Simulation summary

compound & symmetry & case & functional & remark & result \\
\hline
NiN2Se2 & C2/m & - & HSE06 + SOC & - & undoped conductivity over relaxation time (best conducting, 300 K) 0.037 ×10¹⁸ per Ω m s; undoped conductivity over relaxation time (best conducting, 600 K) 1.6 ×10¹⁸ per Ω m s; undoped conductivity over relaxation time (best conducting, 900 K) 6.1 ×10¹⁸ per Ω m s; undoped conductivity over relaxation time (second, 300 K) 0.036 ×10¹⁸ per Ω m s; undoped conductivity over relaxation time (second, 600 K) 1.5 ×10¹⁸ per Ω m s; undoped conductivity over relaxation time (second, 900 K) 5.8 ×10¹⁸ per Ω m s \\
Am2CmN3 & P-3m1 & - & r2SCAN meta-GGA & - & net moment 19 μB per formula unit; magnetisation 2.35 T; spin polarisation at Fermi level 100 % \\
tetragonal CdSnP2(100) deposited on orthorhombic CaZrO3(010) & - & - & r2SCAN+rVV10 & - & work of separation 0.62 J/m²; shortest distance across 1.66 Å; interface dipole 1.18 eV \\
Ti3O & P-31c & - & r2SCAN meta-GGA & - & states at the Fermi level per eV per atom of its element (Ti 3d) 0.65; states at the Fermi level per eV per atom of its element (O 2p) 0.019 \\
CsCeTeSe & P-3m1 & - & r2SCAN+rVV10 & - & electron density of states mass 13 m_e; effective density of conduction states at 300 K 1.1e+21 per cm³; distance to the next conduction band of its spin 0.00 eV; hole density of states mass 16 m_e; effective density of valence states at 300 K 1.6e+21 per cm³; distance to the next valence band of its spin 0.17 eV \\
cubic AlP(110) deposited on cubic Gd2O3(110) & - & - & r2SCAN+rVV10 & - & work of separation 2.12 J/m²; shortest distance across 1.78 Å; interface dipole 3.24 eV \\
VNi7Sb2As2 & I4/mmm & - & r2SCAN meta-GGA & - & Curie Weiss temperature 129 K \\
TlPb2SbO6 & C2/c & - & r2SCAN meta-GGA & - & formation energy -1.24 eV per atom \\
Cs2MnSiO4 & Cmc21 & - & r2SCAN+U & - & distance to the next valence band of its spin 0.11 eV \\
In(101)/LaInO3(100) & - & - & r2SCAN+rVV10 with HSE06 band edges & - & electron barrier 1.21 eV \\
Zr6Co5Cu & Immm & - & r2SCAN meta-GGA & - & nearest neighbours (Zr–Co) 2.78 Å; nearest neighbours (Zr–Cu) 2.80 Å \\
Cu3Si & Pm-3m & (311) face, 9.7 Å thick film & WC & doubtful: it includes the strain energy of another functional's geometry & surface energy 1.95 J/m² \\